Calculated properties

| Compound | Space group | Case | Method | Result |
|---|---|---|---|---|
| Cu<sub>11</sub>ZnGa<sub>4</sub> | Pm-3m | - | r2SCAN | density 8.80 g/cm³; energy above competing phases 25 meV/atom; cohesive energy 3.57 eV/atom; states at Fermi level 0.24 per eV per atom |
| Rb<sub>4</sub>HfTe<sub>4</sub>(110) surface | I-42m | 15.7 Å slab | PET-MAD-S 1.6 (machine-learned potential) | surface energy 0.24 J/m2 |